## Al2As2InN (space group I-4m2)
PET-OMat-S (machine-learned potential) results
conventional cell volume: 236.1 Å³
number of atoms in the cell: 12